Calculated properties

With HSE06, we obtain for tetragonal ZnSi7P2 [I-4m2, no. 119] a Nv*K* (electrons, HSE06) of 1.9, a me* (HSE06, lightest direction) of 0.22 m₀, an effective mass m* of electrons along the axis of largest mass from the HSE06 hybrid functional of 5.90 m₀, a min[E_CB2(k) − E_CB1(k)] for k near the CBM (HSE06) of 0.11 eV, an assured Nv*K* for electrons (HSE06) of 1.9 and an assured DOS mass md* for electrons from HSE06 of 0.51 m₀.
Calculations on monoclinic Ba2GeAs2 [P21/c, no. 14] with HSE06 yield a Nv*K* (electrons, HSE06) of 4.7, a me* (HSE06, lightest direction) of 0.28 m₀, an effective mass m* of electrons along the axis of largest mass from the HSE06 hybrid functional of 3.31 m₀, a min[E_CB2(k) − E_CB1(k)] for k near the CBM (HSE06) of 0.16 eV, an assured Nv*K* for electrons (HSE06) of 4.7 and an assured DOS mass md* for electrons from HSE06 of 1.60 m₀.